{"formula": "LaRh2Al9", "sg": "P6/mmm", "xc": "DFT (r2SCAN)", "formation energy relative to the convex hull [meV/atom]": 63, "atomization energy per atom [eV atom⁻¹]": 4.51, "DOS(EF) [per eV per atom]": 0.27, "γ_bare [mJ/(mol K²)]": 7.7, "mass density [g/cm^3]": 4.42}
{"formula": "Ag5Au5Al2", "sg": "C2/m", "xc": "DFT (r2SCAN)", "formation energy relative to the convex hull [meV/atom]": 36, "atomization energy per atom [eV atom⁻¹]": 3.37, "DOS(EF) [per eV per atom]": 0.27, "γ_bare [mJ/(mol K²)]": 7.6, "mass density [g/cm^3]": 12.77, "E_form (SOC) [eV atom⁻¹]": -0.161}
{"formula": "CaRu4Sn6", "sg": "I-42m", "xc": "DFT (r2SCAN)", "formation energy relative to the convex hull [meV/atom]": 0.0, "atomization energy per atom [eV atom⁻¹]": 4.52, "DOS(EF) [per eV per atom]": 0.55, "γ_bare [mJ/(mol K²)]": 14.3, "mass density [g/cm^3]": 8.23, "E_form (SOC) [eV atom⁻¹]": -0.264}
{"formula": "La3AlSn2", "sg": "Pnma", "xc": "DFT (r2SCAN)", "formation energy relative to the convex hull [meV/atom]": 58, "atomization energy per atom [eV atom⁻¹]": 4.42, "DOS(EF) [per eV per atom]": 0.53, "γ_bare [mJ/(mol K²)]": 7.50, "mass density [g/cm^3]": 6.02, "E_form (SOC) [eV atom⁻¹]": -0.777}
{"formula": "Ca3Bi2Sb", "sg": "P63/mcm", "xc": "r²SCAN+rVV10", "formation energy relative to the convex hull [meV/atom]": 11, "atomization energy per atom [eV atom⁻¹]": 3.41, "DOS(EF) [per eV per atom]": 0.27, "γ_bare [mJ/(mol K²)]": 3.78, "mass density [g/cm^3]": 5.45, "E_form (SOC) [eV atom⁻¹]": -0.978}
{"formula": "Sc2Cu", "sg": "Pnma", "xc": "DFT (r2SCAN)", "formation energy relative to the convex hull [meV/atom]": 0.0, "atomization energy per atom [eV atom⁻¹]": 4.19, "DOS(EF) [per eV per atom]": 0.64, "γ_bare [mJ/(mol K²)]": 4.50, "mass density [g/cm^3]": 4.34}
{"formula": "CaIrGa", "sg": "Imma", "xc": "DFT (r2SCAN)", "formation energy relative to the convex hull [meV/atom]": 41, "atomization energy per atom [eV atom⁻¹]": 4.65, "DOS(EF) [per eV per atom]": 0.43, "γ_bare [mJ/(mol K²)]": 3.06, "mass density [g/cm^3]": 9.24, "E_form (SOC) [eV atom⁻¹]": -0.620}
{"formula": "La2RuPd3Ge4", "sg": "P-4m2", "xc": "DFT (r2SCAN)", "formation energy relative to the convex hull [meV/atom]": 19, "atomization energy per atom [eV atom⁻¹]": 5.03, "DOS(EF) [per eV per atom]": 0.41, "γ_bare [mJ/(mol K²)]": 9.8, "mass density [g/cm^3]": 8.57}
{"formula": "Cr2ZrTaO8", "sg": "Cmmm", "xc": "DFT (r2SCAN)", "formation energy relative to the convex hull [meV/atom]": 69, "atomization energy per atom [eV atom⁻¹]": 6.44, "DOS(EF) [per eV per atom]": 0.27, "γ_bare [mJ/(mol K²)]": 7.7, "mass density [g/cm^3]": 6.35, "E_form (SOC) [eV atom⁻¹]": -2.828}
{"formula": "EuMn2O3", "sg": "P-3m1", "xc": "r²SCAN+U", "formation energy relative to the convex hull [meV/atom]": 100, "DOS(EF) [per eV per atom]": 0.22, "γ_bare [mJ/(mol K²)]": 3.06, "mass density [g/cm^3]": 6.86}
{"formula": "ScHf3Pt2", "sg": "Pmc21", "xc": "DFT (r2SCAN)", "formation energy relative to the convex hull [meV/atom]": 0.0, "atomization energy per atom [eV atom⁻¹]": 6.67, "DOS(EF) [per eV per atom]": 0.48, "γ_bare [mJ/(mol K²)]": 6.78, "mass density [g/cm^3]": 13.28, "E_form (SOC) [eV atom⁻¹]": -0.937}
{"formula": "Ce3Os4Ge13", "sg": "P42mc", "xc": "DFT (r2SCAN)", "formation energy relative to the convex hull [meV/atom]": 51, "atomization energy per atom [eV atom⁻¹]": 5.09, "DOS(EF) [per eV per atom]": 0.49, "γ_bare [mJ/(mol K²)]": 23.4, "mass density [g/cm^3]": 9.45, "E_form (SOC) [eV atom⁻¹]": -0.346}
{"formula": "La2Rh5Zn12", "sg": "R-3m", "xc": "DFT (r2SCAN)", "formation energy relative to the convex hull [meV/atom]": 94, "atomization energy per atom [eV atom⁻¹]": 3.20, "DOS(EF) [per eV per atom]": 0.45, "γ_bare [mJ/(mol K²)]": 20.1, "mass density [g/cm^3]": 8.47}
{"formula": "Ba4LaTa10O30", "sg": "Imm2", "xc": "DFT (r2SCAN)", "formation energy relative to the convex hull [meV/atom]": 11, "atomization energy per atom [eV atom⁻¹]": 7.21, "DOS(EF) [per eV per atom]": 0.10, "γ_bare [mJ/(mol K²)]": 10.8, "mass density [g/cm^3]": 7.97, "E_form (SOC) [eV atom⁻¹]": -3.279}
{"formula": "ZrCu2Zn3", "sg": "P63/mmc", "xc": "DFT (r2SCAN)", "formation energy relative to the convex hull [meV/atom]": 45, "atomization energy per atom [eV atom⁻¹]": 3.18, "DOS(EF) [per eV per atom]": 0.38, "γ_bare [mJ/(mol K²)]": 5.34, "mass density [g/cm^3]": 7.84}
{"formula": "Y5Mn2Bi", "sg": "I4/mcm", "xc": "DFT (r2SCAN)", "formation energy relative to the convex hull [meV/atom]": 67, "atomization energy per atom [eV atom⁻¹]": 3.95, "DOS(EF) [per eV per atom]": 0.80, "γ_bare [mJ/(mol K²)]": 15.20, "mass density [g/cm^3]": 5.84, "E_form (SOC) [eV atom⁻¹]": -0.273}